Simulation summary

crystal  functional  remark  theoretical bandgap energy with band tails included [eV]
amorphous Si69Y31 oxynitride with 18% N  HSE06 hybrid DFT  a learned potential made the glass  4.821
amorphous SiO2-Al2O3 (26.6 mol% Al2O3, balance SiO2)  r2SCAN meta-GGA  a learned potential made the glass  4.658
amorphous La2O3-doped SiO2 (15.6 mol% La2O3)  HSE06 hybrid DFT  a learned potential made the glass  5.771
non-crystalline silicon titanium oxynitride (Ti/(Si+Ti) = 0.1, N/(N+O) = 0.06)  HSE06 hybrid DFT  a learned potential made the glass  4.111